Computed values

[r²SCAN] Ti-Ta-Ni-Pt compound TiTaNi₅Pt (Pmm2, #25): unit-cell volume = 99.28 Å³, number of formula units Z = 1
[HSE06] Ti₂O₇S (Pna2₁, #33): unit cell volume (40 atoms) = 645.2 Å³
[r2SCAN+D4] chalcopyrite manganese germanium diarsenide: unit cell volume = 370.6 Å³, number of atoms in the cell = 16
[r²SCAN] RbScSe₂O₆ (P6₃mc, #186): unit cell volume (Z = 2) = 335.8 Å³
[GFN1-xTB (tight binding)] GeBi₄Te₇ (P3̄m1, #164): conventional cell volume = 346.3 Å³, number of formula units Z = 1, volume per atom = 28.85 Å³
[PET-OMAD-S (machine-learned potential)] hafnium zirconium titanium nitride Hf₂ZrTiN₄ (P3m1, #156): conventional cell volume = 87.60 Å³, number of formula units Z = 1
[PET-MAD-S 1.6 (machine-learned potential)] potassium lanthanum sulfide (KLaS₂) (R3̄m, #166): volume of the unit cell (hexagonal axes) = 348.0 Å³, number of atoms in the cell = 12, volume per atom = 29.00 Å³
[r2SCAN+rVV10] C₁₀H₁₈AuClCuN₄O₄ (C222₁, #20): conventional cell volume = 1548 Å³, number of atoms in the cell = 156
[PET-OMAD-S (machine-learned potential)] B1 strontium selenide: unit cell volume = 238.0 Å³, number of atoms in the cell = 8, volume per atom = 29.75 Å³
[HSE06] AlB₂P₂Sb (P3m1, #156): cell volume (Z = 1) = 99.93 Å³
[r2SCAN+SOC] Ag-Hg-Ga compound Ag₆HgGa (P4/mmm, #123): volume of the unit cell = 140.4 Å³, number of atoms in the cell = 8
[r²SCAN] Ba3Ag3Au (C2/m): cell volume = 933.0 Å³, number of atoms in the cell = 28